Computed values

| Formula | Space group | Theory | Result |
|---|---|---|---|
| MgAu₅In₂ | #139 | r²SCAN | electron occupation of the 5d subshell per gold atom 9.7; occupied Au 5d band center relative to the Fermi level -4.92 eV; electron occupation of the 5s subshell per indium atom 1.2; occupied In 5s band center relative to the Fermi level -6.17 eV; electron occupation of the 5p subshell per indium atom 2.4; occupied In 5p band center relative to the Fermi level -4.40 eV |
| BaAgCu₂Cl₆ | #2 | r2SCAN+U+rVV10 | electron occupation of the 4d subshell per silver atom 9.7; occupied Ag 4d band center relative to the Fermi level -2.53 eV; electron occupation of the 5p subshell per barium atom 6.0; occupied Ba 5p band center relative to the Fermi level -11.99 eV; electron occupation of the 3d subshell per copper atom 9.7; occupied Cu 3d band center relative to the Fermi level -2.19 eV |
| lanthanum tungsten nitride | #161 | r²SCAN | electron occupation of the 5d subshell per lanthanum atom 1.2; occupied La 5d band centre relative to the VBM -3.11 eV; electron occupation of the 4f subshell per lanthanum atom 0.2; occupied La 4f band centre relative to the VBM -1.86 eV; electron occupation of the 5d subshell per tungsten atom 3.4; occupied W 5d band centre relative to the VBM -4.26 eV |
| La₄MgSi₃O₁₃ | #173 | r²SCAN | electron occupation of the 5d subshell per lanthanum atom 1.1; occupied La 5d band centre relative to the VBM -2.34 eV; electron occupation of the 4f subshell per lanthanum atom 0.2; occupied La 4f band centre relative to the VBM -1.35 eV; electron occupation of the 3p subshell per silicon atom 0.8; occupied Si 3p band centre relative to the VBM -3.69 eV |
| Gd2Pd2O5 | P42/m | r²SCAN | electron occupation of the 5d subshell per gadolinium atom 1.2; occupied Gd 5d band centre relative to the VBM -3.69 eV; electron occupation of the 4f subshell per gadolinium atom 7.1; occupied Gd 4f band centre relative to the VBM -3.46 eV; electron occupation of the 4d subshell per palladium atom 8.6; occupied Pd 4d band centre relative to the VBM -2.38 eV |
| CaScMg₄ | #12 | r²SCAN | electron occupation of the 3d subshell per scandium atom 2.1; occupied Sc 3d band center relative to the Fermi level -0.89 eV |
| C₇H₉FN₂O₂ | #2 | r2SCAN+rVV10 | electron occupation of the 2p subshell per carbon atom 2.6; occupied C 2p band centre relative to the VBM -5.25 eV; electron occupation of the 1s subshell per hydrogen atom 0.7; occupied H 1s band centre relative to the VBM -5.24 eV; electron occupation of the 2p subshell per oxygen atom 4.4; occupied O 2p band centre relative to the VBM -3.86 eV |
| Na₃La₃PaS₈ | #166 | r2SCAN+rVV10 | electron occupation of the 5d subshell per lanthanum atom 1.7; electron occupation of the 4f subshell per lanthanum atom 0.2; occupied La 4f band centre relative to the VBM -2.96 eV; electron occupation of the 6d subshell per protactinium atom 2.4; electron occupation of the 5f subshell per protactinium atom 1.8; occupied Pa 5f band centre relative to the VBM -1.33 eV |